DFT results

| Formula | Space group | Theory | Result |
|---|---|---|---|
| BPt2 | Pnnm | r2SCAN | states at the Fermi level per eV per atom of its element (Pt 5d) 0.16; states at the Fermi level per eV per atom of its element (B 2p) 0.15 |
| Ba2CuPdSb2 | P-6m2 | r2SCAN+rVV10 | states at the Fermi level per eV per atom of its element (Ba 5d) 0.13; states at the Fermi level per eV per atom of its element (Pd 4d) 0.22; states at the Fermi level per eV per atom of its element (Cu 3d) 0.12; states at the Fermi level per eV per atom of its element (Sb 5s) 0.011; states at the Fermi level per eV per atom of its element (Sb 5p) 0.37 |
| Cl5Cu2Mn | Cm | r2SCAN+U+rVV10 | states at the Fermi level per eV per atom of its element (Cu 3d) 0.091; states at the Fermi level per eV per atom of its element (Mn 3d) 0.001; states at the Fermi level per eV per atom of its element (Cl 3p) 0.016 |
| BaSb3Zn3 | P63/m | r2SCAN+rVV10 | states at the Fermi level per eV per atom of its element (Ba 5d) 0.15; states at the Fermi level per eV per atom of its element (Zn 3d) 0.020; states at the Fermi level per eV per atom of its element (Sb 5s) 0.009; states at the Fermi level per eV per atom of its element (Sb 5p) 0.72 |
| B4Ru5Ti2 | Pbam | r2SCAN | states at the Fermi level per eV per atom of its element (Ti 3d) 0.60; states at the Fermi level per eV per atom of its element (Ru 4d) 0.34; states at the Fermi level per eV per atom of its element (B 2p) 0.092 |
| Sr2Pd6SnAs | R-3m | r2SCAN | states at the Fermi level per eV per atom of its element (Sr 4d) 0.28; states at the Fermi level per eV per atom of its element (Pd 4d) 0.25; states at the Fermi level per eV per atom of its element (Sn 5s) 0.026; states at the Fermi level per eV per atom of its element (Sn 5p) 0.90; states at the Fermi level per eV per atom of its element (As 4s) 0.076; states at the Fermi level per eV per atom of its element (As 4p) 0.23 |
| Tl2BiSbS4 | Imma | r2SCAN+rVV10 | states at the Fermi level per eV per atom of its element (Tl 6s) 0.003; states at the Fermi level per eV per atom of its element (Tl 6p) 0.004; states at the Fermi level per eV per atom of its element (Bi 6s) 0.00; states at the Fermi level per eV per atom of its element (Bi 6p) 0.007; states at the Fermi level per eV per atom of its element (Sb 5s) 0.004; states at the Fermi level per eV per atom of its element (Sb 5p) 0.009 |
| Cu5Au2Zn | I4/mmm | r2SCAN | states at the Fermi level per eV per atom of its element (Cu 3d) 0.096; states at the Fermi level per eV per atom of its element (Au 5d) 0.080; states at the Fermi level per eV per atom of its element (Zn 3d) 0.008 |
| CNi2Ta4 | Fd-3m | r2SCAN | states at the Fermi level per eV per atom of its element (Ta 5d) 1.01; states at the Fermi level per eV per atom of its element (Ni 3d) 0.81; states at the Fermi level per eV per atom of its element (C 2p) 0.11 |
| Co5NiZr6 | Immm | r2SCAN | states at the Fermi level per eV per atom of its element (Zr 4d) 0.68; states at the Fermi level per eV per atom of its element (Co 3d) 0.26; states at the Fermi level per eV per atom of its element (Ni 3d) 0.47 |
| SmZn2 | Imma | r2SCAN | states at the Fermi level per eV per atom of its element (Sm 5d) 1.41; states at the Fermi level per eV per atom of its element (Zn 3d) 0.014 |
| Al2CoSc | Pnma | r2SCAN | states at the Fermi level per eV per atom of its element (Sc 3d) 0.37; states at the Fermi level per eV per atom of its element (Co 3d) 0.48; states at the Fermi level per eV per atom of its element (Al 3p) 0.16 |
| TiZn5Zr6 | Cmmm | r2SCAN | states at the Fermi level per eV per atom of its element (Zr 4d) 0.81; states at the Fermi level per eV per atom of its element (Ti 3d) 0.40; states at the Fermi level per eV per atom of its element (Zn 3d) 0.011 |
| Nb3O8V | Cm | r2SCAN+U | states at the Fermi level per eV per atom of its element (Nb 4d) 0.43; states at the Fermi level per eV per atom of its element (V 3d) 0.42; states at the Fermi level per eV per atom of its element (O 2p) 0.036 |
| B4Mn3MoW2 | Amm2 | r2SCAN | states at the Fermi level per eV per atom of its element (W 5d) 0.41; states at the Fermi level per eV per atom of its element (Mo 4d) 0.32; states at the Fermi level per eV per atom of its element (Mn 3d) 0.49; states at the Fermi level per eV per atom of its element (B 2p) 0.065 |
| AcB2CoFe | I-4m2 | r2SCAN | states at the Fermi level per eV per atom of its element (Ac 6d) 0.38; states at the Fermi level per eV per atom of its element (Ac 5f) 0.053; states at the Fermi level per eV per atom of its element (Fe 3d) 0.75; states at the Fermi level per eV per atom of its element (Co 3d) 0.46; states at the Fermi level per eV per atom of its element (B 2p) 0.11 |
| GeSrZn | P63/mmc | r2SCAN | states at the Fermi level per eV per atom of its element (Sr 4d) 0.32; states at the Fermi level per eV per atom of its element (Zn 3d) 0.007; states at the Fermi level per eV per atom of its element (Ge 4s) 0.006; states at the Fermi level per eV per atom of its element (Ge 4p) 0.19 |
| BaSr5Ga4 | C2/m | r2SCAN | states at the Fermi level per eV per atom of its element (Ba 5d) 0.61; states at the Fermi level per eV per atom of its element (Sr 4d) 0.54; states at the Fermi level per eV per atom of its element (Ga 4s) 0.031; states at the Fermi level per eV per atom of its element (Ga 4p) 0.74 |
| Mg2In3Sn | Fmmm | r2SCAN | states at the Fermi level per eV per atom of its element (In 5s) 0.12; states at the Fermi level per eV per atom of its element (In 5p) 0.32; states at the Fermi level per eV per atom of its element (Sn 5s) 0.084; states at the Fermi level per eV per atom of its element (Sn 5p) 0.37 |
| Ag3InZn3 | P63/m | r2SCAN | states at the Fermi level per eV per atom of its element (Ag 4d) 0.047; states at the Fermi level per eV per atom of its element (Zn 3d) 0.006; states at the Fermi level per eV per atom of its element (In 5s) 0.064; states at the Fermi level per eV per atom of its element (In 5p) 0.53 |
| TiFeP | P-62m | r2SCAN | states at the Fermi level per eV per atom of its element (Ti 3d) 0.66; states at the Fermi level per eV per atom of its element (Fe 3d) 0.45; states at the Fermi level per eV per atom of its element (P 3p) 0.073 |
| RhScZr4 | C2/m | r2SCAN | states at the Fermi level per eV per atom of its element (Sc 3d) 0.46; states at the Fermi level per eV per atom of its element (Zr 4d) 0.74; states at the Fermi level per eV per atom of its element (Rh 4d) 0.25 |
| In3PtZr12 | P4/mmm | r2SCAN | states at the Fermi level per eV per atom of its element (Zr 4d) 1.09; states at the Fermi level per eV per atom of its element (Pt 5d) 0.41; states at the Fermi level per eV per atom of its element (In 5s) 0.023; states at the Fermi level per eV per atom of its element (In 5p) 0.23 |
| MgRhSc4 | F-43m | r2SCAN | states at the Fermi level per eV per atom of its element (Sc 3d) 1.17; states at the Fermi level per eV per atom of its element (Rh 4d) 0.17 |